With DFT-HSE06, we obtain for PbLa₂SrO₆ (space group R3̄) an absorption edge at α = 10 μm⁻¹ of 4.727 eV, an optical reflectivity at a wavelength of 589 nm of 10.80 %, an optical constant n at 589 nm of 1.979, a k at 589 nm of 0.000, an optical constant n at 193 nm of 2.373 and a k at 193 nm of 0.178. With GW (G0W0@HSE06), we obtain for TiHfPb₂O₆ (space group P4/mmm) an absorption edge at α = 10 μm⁻¹ of 4.708 eV, an optical reflectivity at a wavelength of 589 nm of 17.45 %, an optical constant n at 589 nm of 2.435, a k at 589 nm of 0.000, an optical constant n at 193 nm of 2.838 and a k at 193 nm of 1.235. Calculations on KAlSe2O8 (space group P-3m1) (at 8 GPa) with RS-DDH yield an absorption edge at α = 10 μm⁻¹ of 8.333 eV, an optical reflectivity at a wavelength of 589 nm of 5.493 %, an optical constant n at 589 nm of 1.612, a k at 589 nm of 0.000, an optical constant n at 193 nm of 1.742 and a k at 193 nm of 0.000. With DFT-HSE06, we obtain for Sr2AlNbO6 (space group Fm-3m) an absorption edge at α = 10 μm⁻¹ of 5.372 eV, an optical reflectivity at a wavelength of 589 nm of 11.49 %, an optical constant n at 589 nm of 2.025, a k at 589 nm of 0.000, an optical constant n at 193 nm of 1.912 and a k at 193 nm of 1.399.